With BLYP, we obtain for NiZr2SbP (P6_3/mmc) a density of states N(E) averaged over approximately EF ± 0.2 eV of 0.640 states/eV per atom.

With HISS, we obtain for the (10-10) face of PdCoRh2Sc4 (R-3m) (5.2 Å film) a density of states N(E) averaged over approximately EF ± 0.2 eV of 0.537 states/eV per atom.

Calculations on Al2CuNi (Cm) with GGA-PBEsol yield a density of states N(E) averaged over approximately EF ± 0.2 eV of 0.234 states/eV per atom, an average electron speed at the Fermi level of 8.261 10⁵ m/s, a G_Hill of 65.65 GPa, a VRH Young's modulus of 171.5 GPa, an intraband plasma frequency ωp (isotropic average) of 6.138 eV and a mean ρ0 × λ over crystal directions of 12.02 10⁻¹⁶ Ω m².

Calculations on Ta2Pt2In (I4/mmm) with vdW-DF-cx yield a density of states N(E) averaged over approximately EF ± 0.2 eV of 0.436 states/eV per atom.

With TM, we obtain for MgLa3Al (Cmcm) a density of states N(E) averaged over approximately EF ± 0.2 eV of 1.000 states/eV per atom.

With LDA, we obtain for SrNi2Si2N (I4/mmm) (+3% uniaxial strain along [100]) a density of states N(E) averaged over approximately EF ± 0.2 eV of 0.335 states/eV per atom, a strain energy of 4.793 meV atom⁻¹ and a uniaxial stress σ (positive in tension) of 3.779 GPa.

Calculations on β-magnesium silver antimonide (+2.25% biaxial strain in the (100) plane) with SCAN yield a density of states N(E) averaged over approximately EF ± 0.2 eV of 0.126 states/eV per atom, a strain energy of 7.373 meV atom⁻¹ and a mean in-plane stress (negative in compression) of 2.393 GPa.

With GGA-PBEsol, we obtain for TaSi2 (tantalum disilicide) (C2/m) (-1% uniaxial strain along [001]) a density of states N(E) averaged over approximately EF ± 0.2 eV of 0.544 states/eV per atom, a strain energy of 1.288 meV atom⁻¹ and a uniaxial stress σ (positive in tension) of -2.500 GPa.